Simulation summary

Task: estimate the r²SCAN result for monoclinic Li2NpHfO6 (space group P21/c, monoclinic).
Answer: E_hull 65 meV atom⁻¹, E_coh 6.11 eV atom⁻¹, density ρ 7.44 g/cm³ and DFT+SOC formation energy -3.050 eV atom⁻¹

Q: What does r²SCAN give for cubic NiPt2Se4 (space group Fd-3m, cubic)?
A: The DOS at the Fermi level (SOC included) is 0.24 per eV per atom.

Task: estimate the r²SCAN result for hexagonal FeNiP (space group P-62m, hexagonal).
Answer: formation energy per atom -0.4 eV atom⁻¹

As measured, CaSnO3 (perovskite type, Pnma) has a density of 5.572 g/cm³ (X-ray cell volume).
Task: estimate the r²SCAN result for tetragonal CaSnO3 (space group I4/mcm, tetragonal).
Answer: E_hull 66 meV atom⁻¹, E_coh 5.21 eV atom⁻¹, density ρ 5.48 g/cm³ and DFT+SOC formation energy -2.429 eV atom⁻¹

Task: estimate the r²SCAN result for monoclinic Na2IrO3 (space group C2/m, monoclinic).
Answer: net magnetic moment μ 0.0 Bohr magnetons per atom

Q: What does r²SCAN give for Np2ClF5 (space group Immm)?
A: The theoretical energy band gap is 1.9 eV.

Task: estimate the r²SCAN result for hexagonal LaIr6Ge3Si (space group P-6m2, hexagonal).
Answer: optical reflectivity R at 450 nm 47 %, optical reflectivity R at 550 nm 49 %, optical reflectivity R at 633 nm 48 % and optical reflectivity R at 650 nm 48 %

Q: What does r²SCAN give for tetragonal Mn2NiGaN (space group P4/mmm, tetragonal)?
A: The logarithmic volume derivative of the magnetic moment is 0.87 and the modulus of hydrostatic compression is 146 GPa.

Task: estimate the r²SCAN result for orthorhombic MgRuSn (space group Imma, orthorhombic).
Answer: PDOS(EF) of ruthenium 4d orbitals per eV per atom of Ru 0.77, PDOS(EF) of tin 5s orbitals per eV per atom of Sn 0.030 and PDOS(EF) of tin 5p orbitals per eV per atom of Sn 0.31

Q: What does r²SCAN give for Ge on Al's site in alpha-Al2O3 (space group R-3c) (remark: some electrons of Ge_Al(-3) may be the host's own)?
A: The metastable (-3/-2) triple acceptor level above the valence band is 7.09 eV.

Task: estimate the r2SCAN with HSE06 band edges result for Mg on Sc's site in Y3ScO6 (space group R-3) (site 3a at 0 0 0).
Answer: emission FWHM at 300 K for electron capture in charge state 0 0.66 eV

Task: estimate the r²SCAN result for NiSbS (space group P21/c).
Answer: net magnetic moment μ 0.0 Bohr magnetons per atom

Task: estimate the r2SCAN+U result for monoclinic Cu2Al6O5(BO3)4 (space group Cm, monoclinic).
Answer: O 2p orbital occupancy per atom 5.1 and oxygen 2p band centre (filled states only, valence band top at zero) -3.50 eV

Task: estimate the r²SCAN result for trigonal Sr9In3N2 (space group P-3m1, trigonal).
Answer: In 5s orbital occupancy per atom 1.7, centroid of the occupied In 5s PDOS (EF = 0) -4.92 eV, In 5p orbital occupancy per atom 3.3, centroid of the occupied In 5p PDOS (EF = 0) -0.77 eV, N 2p orbital occupancy per atom 4.9 and centroid of the occupied N 2p PDOS (EF = 0) -1.89 eV

Q: What does r2SCAN+rVV10 give for 4H-SnS2?
A: The F_vib including zero-point energy at 50 K is 39 meV atom⁻¹, the F_vib including zero-point energy at 100 K is 36 meV atom⁻¹, the F_vib including zero-point energy at 200 K is 21 meV atom⁻¹, the F_vib including zero-point energy at 298 K is -5 meV atom⁻¹, the F_vib including zero-point energy at 600 K is -124 meV atom⁻¹ and the F_vib including zero-point energy at 1000 K is -341 meV atom⁻¹.

Task: estimate the r2SCAN with HSE06 band edges result for a nitrogen dopant on a sulfur site (N_S) in monoclinic Mg2ZnS3 (space group Cc, monoclinic) (Wyckoff position 4a (0.38, 0.24, 0.62)) (remark: further charges may be stable).
Answer: no. of unpaired electrons for defect charge +3 0.00, no. of unpaired electrons for defect charge +2 1, no. of unpaired electrons for defect charge 0 1 and no. of unpaired electrons for defect charge -1 0.00

Q: What does r2SCAN+rVV10 give for monoclinic BaAu2GeSe2S2 (space group C2, monoclinic) (absolute temperature 600 K)?
A: The median mean free path of heat carriers is 6.2 nm, the v_median of heat-carrying phonons is 1.2 km/s and the median heat-carrier lifetime is 5.1 ps.

Q: What does r²SCAN give for orthorhombic Mn3Ir (space group Pmmn, orthorhombic)?
A: The B0 is 135 GPa.

Task: estimate the PET-OMAD-S+D3(BJ) (machine-learned potential) result for rhombohedral C12H12CrO6 (space group R3, rhombohedral) (pressure: 0.5 GPa) (remark: without LO-TO splitting).
Answer: maximum zone-center phonon frequency (no LO-TO splitting) 3105 cm^-1

Task: estimate the r2SCAN shifted to the HSE06 gap result for monoclinic RaSc2F8 (space group C2, monoclinic).
Answer: refractive index in the long-wavelength limit 1.50, electronic contribution to the dielectric constant 2.26, refractive index at a wavelength of 589 nm 1.51, long-wavelength Δn 0.022, birefringence value (Δn) at λ = 589 nm 0.023 and νd 87

Q: What does r2SCAN+rVV10 give for Re (0001) bonded to TiO2-terminated SrTiO3 (001) (remark: this method failed a lab check: a work of adhesion's change between two substrates)?
A: The separation work is 1.76 J/m², the work of adhesion Wad (at most 2γ_metal) is 1.76 J/m² and the contact angle (CA) is 117 degrees.

Q: What does Boltzmann equation in r2SCAN give for orthorhombic Pt2IrTeSe5 (space group Pnma, orthorhombic)?
A: The proportion of κL due to wave-like phonon tunnelling at 300 K (Boltzmann equation, r2SCAN) is 1.37 %, the mean relative phonon linewidth at 300 K (r2SCAN) is 0.3 % and the BTE-calculated mean phonon thermal conductivity κph at 300 K using the r²SCAN functional is 19.21 W/(m K).

Q: What does vdW-DF-cx give for Hf2SnS2Se4 (space group P3m1)?
A: The hole effective mass mh* harmonically averaged over directions is 0.268 m0.

Q: What does r2SCAN+rVV10 give for Pn-3m SiC2N4 (110) covered by R-3m RbDyO2 (0001)?
A: The ideal work of separation (W_sep) is 0.21 J/m², the shortest nearest-neighbor distance across the interface is 3.00 Å and the interface dipole is -4.31 eV.

Task: estimate the r2SCAN+U result for tetragonal K3Mn2Cl2F5 (space group I4/mmm, tetragonal).
Answer: V/N 18 Å³/atom

Q: What does HSE06 with spin–orbit coupling give for valence-band holes in triclinic ZnGa2TeSe3 (space group P1, triclinic)?
A: The maximum power factor per unit relaxation time (PF/τ) at 300 K is 7.4 ×10¹⁰ W/(m K² s), the maximum power factor per unit relaxation time (PF/τ) at 600 K is 24 ×10¹⁰ W/(m K² s) and the maximum power factor per unit relaxation time (PF/τ) at 900 K is 41 ×10¹⁰ W/(m K² s).

Task: estimate the Stillinger-Weber (force field) result for tetragonal ordered Cd0.2Hg0.8Te (space group I-4m2, tetragonal).
Answer: V/N 34 Å³/atom

Q: What does rVV10 give for trigonal Mo2Re2S3Te5 (space group P3m1, trigonal)?
A: The net magnetic moment μ is 0.0 Bohr magnetons per atom.

Q: What does HSE give for the (111) surface of CdAl4O7 (space group C2/c) (ending in O over Cd, Al and O, from the bulk band edges)?
A: The surface ionization potential is 8.3 eV.

Q: What does r2SCAN+rVV10 with HSE06 band edges give for Pm-3m TmTl(100) on I4/mmm Ba2PbO4(001) (remark: this method failed a lab check: a barrier's change between two metals on one substrate; 4f levels left out)?
A: The ΦBn is -0.381 eV and the ΦBp is 2.79 eV.

Q: What does r²SCAN give for tetragonal Sr2Pd4Ge3Sb (space group P-4m2, tetragonal)?
A: The worst-axis resistivity scaling figure of merit ρ0 × λ is 48.9 ×10⁻¹⁶ Ω m².

Q: What does r²SCAN give for Sr2Si5N8 (space group Pmn21) (remark: without LO-TO splitting)?
A: The maximum zone-center phonon frequency (no LO-TO splitting) is 1159 cm^-1.